At the r2SCAN+rVV10 with HSE06 band edges level, P-3m1 CaMg2Bi2(0001) on R-3m CuAlO2(01-12) shows a hole barrier from the film into the substrate of 2.76 eV.